Calculated properties

formula; space group; system; functional; result
Ba6NSe2I3; C2/m, no. 12; -; r²SCAN+rVV10; N(E_F) 0.45 per eV per atom
antiperovskite Sc3InC; Pm-3m, no. 221; -; r2SCAN meta-GGA; "Re(ε) at 633 nm 14; imaginary relative permittivity (2nk) at 633 nm 13"
La3MgAlS7; P6_3, no. 173; -; r2SCAN meta-GGA; "optical dielectric constant 5.99; ionic dielectric constant ε_ion 10.9; refractive index 2.45; birefringence δ 0.035; reflectance in the transparent region below the gap 0.176; high-frequency polarizability α_∞ 41.5 Å³ per formula unit"
Ba2InGa3Sn4; P-4m2; -; r2SCAN meta-GGA; average interband dielectric loss factor ε″ over the 800–2500 nm band 23
Y7Pt2Se2; Imm2, no. 44; -; r2SCAN meta-GGA; N(E_F) 0.72 per eV per atom
K3ZnBr5; I4/mcm, no. 140; -; r²SCAN+rVV10 shifted to the HSE06 gap; "E_onset (direct absorption, α = 1/μm) 4.96 eV; calculated optical absorption onset relative to E_g 0.25 eV; E_onset (direct absorption, α = 10/μm) 5.69 eV; direct absorption coefficient at 589 nm 0.00 per μm; photovoltaic efficiency limit of a 0.5 μm film from direct optical transitions 0.0 %"
BaYMnSe4; P-1, no. 2; -; r²SCAN+rVV10; "electric field gradient V_zz at Ba 5.52 ×10²¹ V/m²; η of the EFG at Ba 0.22; Ba quadrupolar coupling magnitude 31.5 MHz; frequency of the uppermost Ba NQR line 15.9 MHz; electric field gradient V_zz at Y 5.25 ×10²¹ V/m²; η of the EFG at Y 0.55"
YSc4AlN6; Cm, no. 8; N-site Se (next to 1 Al, 3 Sc and 2 Y), 1 of 12 replaced; r2SCAN meta-GGA; "unit cell dimension a 17.01 angstrom; cell parameter along the b axis 3.331 angstrom; cell parameter along the c axis 5.610 angstrom; average distance from the dopant site to its 6 nearest neighbors 2.534 angstrom; relative change in volume per atom 7.572 %"